First-principles data

r2SCAN meta-GGA run on MgCo4Ge6 (I-42m) finished: volume of the conventional unit cell (Z = 2) = 320.3 Å³
HSE06 hybrid DFT run on Pt5Si3 (Pbam) finished: volume of the conventional unit cell (16 atoms) = 238.8 Å³, volume per atom = 14.92 Å³
MACE-MPA-0+D3(BJ) (machine-learned potential) run on PbTi2SnO6 (P4/mmm) finished: volume of the conventional unit cell (Z = 1) = 122.0 Å³
r²SCAN+rVV10 run on C26H24Cl6Ga2P2 (P-1) finished: volume of the conventional unit cell = 737.4 Å³, number of atoms in the cell = 60
PET-OMat-S+D3(BJ) (machine-learned potential) run on Al2InN3 (P-3m1) finished: volume of the conventional unit cell (Z = 1) = 57.91 Å³, volume per atom = 9.652 Å³
MACE-MPA-0 (machine-learned potential) run on BaLa2O2 (I4/mmm) finished: volume of the conventional unit cell (Z = 2) = 335.5 Å³, volume per atom = 33.55 Å³
r2SCAN meta-GGA run on CdSn5Se6 (Cmm2) finished: volume of the conventional unit cell (Z = 2) = 684.8 Å³
DFT (PBEsol) run on RbZnCdBO3Cl2 (R3) finished: volume of the conventional unit cell (hexagonal axes) = 623.8 Å³, number of atoms in the cell = 27, volume per atom = 23.10 Å³
DFT (PBEsol) run on SrSi2 (P6/mmm) finished: volume of the conventional unit cell (3 atoms) = 66.06 Å³
HSE06+D3 run on TeSePtS6 (Cm) finished: volume of the conventional unit cell (Z = 2) = 415.0 Å³, volume per atom = 23.06 Å³
r2SCAN meta-GGA run on Mg4Mn4Si3Ge (I4mm) (remark: not the ground state; doubtful: the cells may be in different spin or electronic states, so their differences needn't come from the stated change) finished: volume of the conventional unit cell = 382.6 Å³, number of atoms in the cell = 24
DFT-LDA run on Sr2AuSb (I4/mmm) finished: volume of the conventional unit cell (8 atoms) = 226.8 Å³, volume per atom = 28.35 Å³